Computed values

* Pnma Sr2Sn(001) on F-43m ZnS(100): r2SCAN+rVV10 interfacial work of separation 1.38 J/m², minimum interfacial distance 2.53 Å, interfacial dipole shift -1.74 eV
* ScNiBi(110) [F-43m]/In4Te3(010) [Pnnm]: r2SCAN+rVV10 interfacial work of separation 1.23 J/m², minimum interfacial distance 2.56 Å, interfacial dipole shift -0.53 eV
* BaNb2O6(010) [C2221]/LaAlO3(110) [Pm-3m]: r2SCAN+rVV10 interfacial work of separation 1.86 J/m², minimum interfacial distance 1.85 Å, interfacial dipole shift -0.236 eV
* GaN(11-20) [P63mc]/ZrO2(100) [P42/nmc]: r2SCAN+rVV10 interfacial work of separation 1.33 J/m², minimum interfacial distance 1.89 Å, interfacial dipole shift 1.38 eV
* Pr2O3(0001) [P-3m1]/ZnTe(110) [F-43m]: r2SCAN+rVV10 interfacial work of separation 0.567 J/m², minimum interfacial distance 1.95 Å, interfacial dipole shift -0.658 eV
* LaSe(100) [Fm-3m]/NbN(10-10) [P-6m2]: r2SCAN+rVV10 interfacial work of separation 1.96 J/m², minimum interfacial distance 2.42 Å, CPD -3.29 eV
* Co(0001) bonded to PbWO4(101) (scheelite structure): r2SCAN+rVV10 (remark: this method failed a lab check: a work of adhesion's change between two substrates) interfacial work of separation 0.68 J/m², adhesion work (no more than twice the surface energy of the metal) 0.68 J/m², contact angle (CA) 137 deg
* HfIr3(100) [Pm-3m]/LaMg2(100) [Fd-3m]: r2SCAN+rVV10 interfacial work of separation 4.10 J/m², minimum interfacial distance 2.58 Å, CPD 2.17 eV
* Fm-3m KCl(100) on P-4m2 InGaSb2(001) [zincblende (100)]: r2SCAN+rVV10 interfacial work of separation 0.314 J/m², minimum interfacial distance 2.96 Å, interfacial dipole shift -1.08 eV
* AgCuS(001) [Cmcm]/La2SiO5(100) [P21/c]: r2SCAN+rVV10 interfacial work of separation 1.00 J/m², minimum interfacial distance 1.98 Å, interfacial dipole shift 1.52 eV
* Zr2Si(101) [I4/mcm]/AlN(11-20) [P63mc], lattice match 2: r2SCAN+rVV10 (remark: this method failed a lab check: work of separation) interfacial work of separation 2.47 J/m²
* SrO(100) [Fm-3m]/Bi2Al4O9(001) [Pbam]: r2SCAN+rVV10 interfacial work of separation 0.482 J/m², minimum interfacial distance 2.33 Å, interfacial dipole shift -0.944 eV
* Y2Ti2O7(110) [Fd-3m]/RbH(110) [Fm-3m]: r2SCAN+rVV10 interfacial work of separation 0.767 J/m², minimum interfacial distance 1.81 Å, interfacial dipole shift 0.288 eV
* YRh2(111) [Fd-3m]/Mg(0001) [P63/mmc]: r2SCAN+rVV10 interfacial work of separation 2.23 J/m², minimum interfacial distance 2.81 Å, CPD -0.191 eV
* P63/mmc Ti2AlC(0001) on P-6m2 NbN(10-11): r2SCAN+rVV10 interfacial work of separation 3.86 J/m², minimum interfacial distance 2.42 Å, CPD 1.12 eV
* Ag(111) [Fm-3m]/Ca2ZnN2(001) [I4/mmm]: r2SCAN+rVV10 (remark: this method failed a lab check: work of separation) interfacial work of separation 0.89 J/m²
* Cu(111) bonded to Ni2B(112) (CuAl2 structure): r2SCAN+rVV10 interfacial work of separation 3.61 J/m², adhesion work (no more than twice the surface energy of the metal) 3.61 J/m², contact angle (CA) 19 deg, vertical distance across the interface 1.26 Å
* SrMg2Sb2(0001) [P-3m1]/CaMg2Sb2(0001) [P-3m1], lattice match 2: r2SCAN+rVV10 interfacial work of separation 1.34 J/m², minimum interfacial distance 2.89 Å, interfacial dipole shift -0.0548 eV
* Ba(110) on V2C(110) (ζ-Fe2N structure): r2SCAN+rVV10 interfacial work of separation 1.98 J/m², adhesion work (no more than twice the surface energy of the metal) 0.80 J/m², contact angle (CA) 0 deg, vertical distance across the interface 2.11 Å
* F-43m AlSb(110) on P21/m Bi2In4S9(001): r2SCAN+rVV10 interfacial work of separation 0.78 J/m², minimum interfacial distance 2.24 Å, interfacial dipole shift -0.31 eV
* CdBr2(0001) [P63mc]/BN(0001) [P63/mmc]: r2SCAN+rVV10 interfacial work of separation 0.27 J/m², minimum interfacial distance 3.46 Å, interfacial dipole shift 0.16 eV
* Be(0001) on LaB6(111) (calcium hexaboride structure): r2SCAN+rVV10 interfacial work of separation 2.30 J/m², adhesion work (no more than twice the surface energy of the metal) 2.30 J/m², contact angle (CA) 81 deg, vertical distance across the interface 1.67 Å
* ZnSiAs2(100) [I-42d]/Ge(100) [Fd-3m], lattice match 3: r2SCAN+rVV10 interfacial work of separation 1.37 J/m², minimum distance across the interface 2.46 Å, potential step due to the interface dipole 0.36 eV
* Pm-3m ScPt3(100) on Fm-3m CaS(100), fit 2: r2SCAN+rVV10 (remark: this method failed a lab check: work of separation) interfacial work of separation 1.35 J/m²
* LiBr(100) [Fm-3m]/Bi2Al4O9(010) [Pbam]: r2SCAN+rVV10 interfacial work of separation 0.276 J/m², minimum interfacial distance 1.91 Å, interfacial dipole shift 1.47 eV
* CdSe(10-10) [P63mc]/OsSb2(101) [Pnnm]: r2SCAN+rVV10 interfacial work of separation 0.915 J/m², minimum interfacial distance 2.67 Å, interfacial dipole shift 0.257 eV
* HfW2(111) [Fd-3m]/La4Ti3O12(0001) [R-3]: r2SCAN+rVV10 (remark: this method failed a lab check: work of separation) interfacial work of separation 2.81 J/m²
* NdSb(100) [Fm-3m]/MgTe2(100) [Pa-3]: r2SCAN+rVV10 (remark: this method failed a lab check: work of separation) interfacial work of separation 0.505 J/m²
* TiO2(110) [P42/mnm]/SiC(110) [F-43m]: r2SCAN+rVV10 interfacial work of separation 1.84 J/m², minimum interfacial distance 1.45 Å, interfacial dipole shift -0.0747 eV
* P21/c Pb2O3(100) on Cmce P(010): r2SCAN+rVV10 interfacial work of separation 0.36 J/m², minimum interfacial distance 3.19 Å, interfacial dipole shift -0.08 eV
* SrMoO4(101) [I41/a]/WS2(0001) [P63/mmc]: r2SCAN+rVV10 interfacial work of separation 0.318 J/m², minimum interfacial distance 2.83 Å, interfacial dipole shift -0.170 eV
* Si2CN4(100) [Aea2]/SrMg2Bi2(0001) [P-3m1]: r2SCAN+rVV10 interfacial work of separation 1.05 J/m², minimum interfacial distance 1.98 Å, interfacial dipole shift 1.28 eV